r²SCAN + spin-orbit coupling run on AuAsO4 (C2/c), electrons finished: largest ratio of power factor to scattering time at room temperature = 13 ×10¹⁰ W/(m K² s), largest ratio of power factor to scattering time at 600 K = 18 ×10¹⁰ W/(m K² s), largest ratio of power factor to scattering time at 900 K = 18 ×10¹⁰ W/(m K² s)
r²SCAN + spin-orbit coupling run on Nb4SnBa6O18 (R-3m), conduction electrons finished: largest ratio of power factor to scattering time at room temperature = 22 ×10¹⁰ W/(m K² s), largest ratio of power factor to scattering time at 600 K = 36 ×10¹⁰ W/(m K² s), largest ratio of power factor to scattering time at 900 K = 42 ×10¹⁰ W/(m K² s)
r²SCAN + spin-orbit coupling run on Sc2SrO4 (Cmcm), conduction electrons finished: largest ratio of power factor to scattering time at room temperature = 4.2 ×10¹⁰ W/(m K² s), largest ratio of power factor to scattering time at 600 K = 11 ×10¹⁰ W/(m K² s), largest ratio of power factor to scattering time at 900 K = 21 ×10¹⁰ W/(m K² s)
r²SCAN + spin-orbit coupling run on GeOF2 (Pnna), electrons finished: largest ratio of power factor to scattering time at room temperature = 3.3 ×10¹⁰ W/(m K² s), largest ratio of power factor to scattering time at 600 K = 9.3 ×10¹⁰ W/(m K² s), largest ratio of power factor to scattering time at 900 K = 16 ×10¹⁰ W/(m K² s)
HSE06 + spin-orbit coupling run on InN (F-43m), conduction electrons finished: largest ratio of power factor to scattering time at room temperature = 0.83 ×10¹⁰ W/(m K² s), largest ratio of power factor to scattering time at 600 K = 2.4 ×10¹⁰ W/(m K² s), largest ratio of power factor to scattering time at 900 K = 4.5 ×10¹⁰ W/(m K² s)
HSE06 + spin-orbit coupling run on Al4As2O9 (Pbam), conduction electrons finished: largest ratio of power factor to scattering time at room temperature = 4.1 ×10¹⁰ W/(m K² s), largest ratio of power factor to scattering time at 600 K = 11 ×10¹⁰ W/(m K² s), largest ratio of power factor to scattering time at 900 K = 20 ×10¹⁰ W/(m K² s)
r²SCAN + spin-orbit coupling run on CuTe2Br (P21/c), holes (remark: The undoped crystal's own electrons and holes change the coefficient by 10 μV/K or more up to 10¹⁸ per cm³ at 600 K and up to 10²⁰ at 900 K, and the second set's often at heavier doping and lower temperature too. Those values, of which some even have their sign reversed, hang on the gap, and on giving electrons and holes the same relaxation time. r2SCAN usually makes a gap too narrow. HSE06 gives these bands a gap of 1.25 eV) finished: largest ratio of power factor to scattering time at room temperature = 16 ×10¹⁰ W/(m K² s), largest ratio of power factor to scattering time at 600 K = 21 ×10¹⁰ W/(m K² s), largest ratio of power factor to scattering time at 900 K = 22 ×10¹⁰ W/(m K² s)
r²SCAN + spin-orbit coupling run on Y3Ba2Si2O8F5 (Pba2), p-type transport (remark: The holes are so heavy that they may hop rather than move in bands, which the calculation assumes) finished: largest ratio of power factor to scattering time at room temperature = 7.2 ×10¹⁰ W/(m K² s), largest ratio of power factor to scattering time at 600 K = 7.0 ×10¹⁰ W/(m K² s), largest ratio of power factor to scattering time at 900 K = 7.3 ×10¹⁰ W/(m K² s)
r²SCAN+U + spin-orbit coupling run on TiInF5 (Immm), conduction electrons (remark: The electrons are so heavy that they may hop rather than move in bands, which the calculation assumes) finished: largest ratio of power factor to scattering time at room temperature = 14 ×10¹⁰ W/(m K² s), largest ratio of power factor to scattering time at 600 K = 23 ×10¹⁰ W/(m K² s), largest ratio of power factor to scattering time at 900 K = 28 ×10¹⁰ W/(m K² s)
HSE06 + spin-orbit coupling run on AgSr2O2F (R-3m), conduction electrons finished: largest ratio of power factor to scattering time at room temperature = 3.8 ×10¹⁰ W/(m K² s), largest ratio of power factor to scattering time at 900 K = 26 ×10¹⁰ W/(m K² s)
r²SCAN + spin-orbit coupling run on Sn5TeS4 (C2/m), p-type transport (remark: The undoped crystal's own electrons and holes change the coefficient by 10 μV/K or more up to 10¹⁹ per cm³ at 300 K, up to 10¹⁹ at 600 K and up to 10²⁰ at 900 K, and the second set's often at heavier doping and lower temperature too. Those values hang on the gap, and on giving electrons and holes the same relaxation time. r2SCAN can close a real gap. HSE06 gives these bands no gap) finished: peak τ-scaled power factor σS²/τ at 600 K under the constraint abs(S) ≥ 100 μV K⁻¹ = 19 ×10¹⁰ W/(m K² s)
HSE06 hybrid DFT run on SnCuDy (P63mc), conduction electrons finished: largest ratio of power factor to scattering time at room temperature = 1.6 ×10¹⁰ W/(m K² s), largest ratio of power factor to scattering time at 600 K = 5.9 ×10¹⁰ W/(m K² s), largest ratio of power factor to scattering time at 900 K = 12 ×10¹⁰ W/(m K² s)
HSE06 + spin-orbit coupling run on Ga8As7P (F-43m), conduction electrons finished: peak τ-scaled power factor σS²/τ at room temperature under the constraint abs(S) ≥ 100 μV K⁻¹ = 1.1 ×10¹⁰ W/(m K² s), peak τ-scaled power factor σS²/τ at 600 K under the constraint abs(S) ≥ 100 μV K⁻¹ = 38 ×10¹⁰ W/(m K² s)
r²SCAN + spin-orbit coupling run on NdRbSe2 (R-3m), p-type transport finished: largest ratio of power factor to scattering time at room temperature = 4.1 ×10¹⁰ W/(m K² s), largest ratio of power factor to scattering time at 600 K = 12 ×10¹⁰ W/(m K² s), largest ratio of power factor to scattering time at 900 K = 24 ×10¹⁰ W/(m K² s)
r²SCAN + spin-orbit coupling run on PbTi4P6O24 (R-3), p-type transport (remark: The holes are so heavy that they may hop rather than move in bands, which the calculation assumes) finished: largest ratio of power factor to scattering time at room temperature = 4.8 ×10¹⁰ W/(m K² s), largest ratio of power factor to scattering time at 600 K = 5.1 ×10¹⁰ W/(m K² s), largest ratio of power factor to scattering time at 900 K = 5.2 ×10¹⁰ W/(m K² s)
r²SCAN + spin-orbit coupling run on AlLi3N2 (Ia-3), p-type transport finished: largest ratio of power factor to scattering time at room temperature = 35 ×10¹⁰ W/(m K² s), largest ratio of power factor to scattering time at 600 K = 43 ×10¹⁰ W/(m K² s), largest ratio of power factor to scattering time at 900 K = 45 ×10¹⁰ W/(m K² s)
HSE06 + spin-orbit coupling run on Ti3Ba2O8 (C2/m), p-type transport finished: largest ratio of power factor to scattering time at room temperature = 15 ×10¹⁰ W/(m K² s), largest ratio of power factor to scattering time at 600 K = 30 ×10¹⁰ W/(m K² s), largest ratio of power factor to scattering time at 900 K = 36 ×10¹⁰ W/(m K² s)
r²SCAN + spin-orbit coupling run on MoZnO4 (C2/c), p-type transport finished: largest ratio of power factor to scattering time at room temperature = 15 ×10¹⁰ W/(m K² s), largest ratio of power factor to scattering time at 600 K = 33 ×10¹⁰ W/(m K² s), largest ratio of power factor to scattering time at 900 K = 38 ×10¹⁰ W/(m K² s)
HSE06 + spin-orbit coupling run on BiSbTe3 (R3m), holes finished: largest ratio of power factor to scattering time at room temperature = 15 ×10¹⁰ W/(m K² s), largest ratio of power factor to scattering time at 600 K = 35 ×10¹⁰ W/(m K² s), largest ratio of power factor to scattering time at 900 K = 54 ×10¹⁰ W/(m K² s)
HSE06 + spin-orbit coupling run on LiSbO3 (Pnna), electrons finished: largest ratio of power factor to scattering time at room temperature = 2.7 ×10¹⁰ W/(m K² s), largest ratio of power factor to scattering time at 600 K = 7.5 ×10¹⁰ W/(m K² s), largest ratio of power factor to scattering time at 900 K = 14 ×10¹⁰ W/(m K² s)
r²SCAN + spin-orbit coupling run on MgCuYTe3 (P21/m), conduction electrons (remark: The undoped crystal's own electrons and holes change the coefficient by 10 μV/K or more up to 10¹⁸ per cm³ at 600 K and up to 10¹⁹ at 900 K, and the second set's often at heavier doping and lower temperature too. Those values hang on the gap, and on giving electrons and holes the same relaxation time. r2SCAN usually makes a gap too narrow. HSE06 gives these bands a gap of 0.88 eV) finished: peak τ-scaled power factor σS²/τ at room temperature under the constraint abs(S) ≥ 100 μV K⁻¹ = 3.7 ×10¹⁰ W/(m K² s), peak τ-scaled power factor σS²/τ at 600 K under the constraint abs(S) ≥ 100 μV K⁻¹ = 9.3 ×10¹⁰ W/(m K² s), peak τ-scaled power factor σS²/τ at 900 K under the constraint abs(S) ≥ 100 μV K⁻¹ = 22 ×10¹⁰ W/(m K² s)
HSE06 + spin-orbit coupling run on TiSc2O5 (Cmc21), conduction electrons finished: largest ratio of power factor to scattering time at room temperature = 16 ×10¹⁰ W/(m K² s), largest ratio of power factor to scattering time at 600 K = 28 ×10¹⁰ W/(m K² s), largest ratio of power factor to scattering time at 900 K = 32 ×10¹⁰ W/(m K² s)
HSE06 + spin-orbit coupling run on In2BaSe2S2 (Cccm), conduction electrons finished: largest ratio of power factor to scattering time at room temperature = 9.0 ×10¹⁰ W/(m K² s), largest ratio of power factor to scattering time at 600 K = 22 ×10¹⁰ W/(m K² s)
r²SCAN + spin-orbit coupling run on Ti2Pt2InSb (I-42d), holes (remark: The undoped crystal's own electrons and holes change the coefficient by 10 μV/K or more up to 10¹⁸ per cm³ at 600 K and up to 10¹⁹ at 900 K, and the second set's often at heavier doping and lower temperature too. Those values hang on the gap, and on giving electrons and holes the same relaxation time) finished: largest ratio of power factor to scattering time at room temperature = 11 ×10¹⁰ W/(m K² s), largest ratio of power factor to scattering time at 600 K = 24 ×10¹⁰ W/(m K² s), largest ratio of power factor to scattering time at 900 K = 28 ×10¹⁰ W/(m K² s)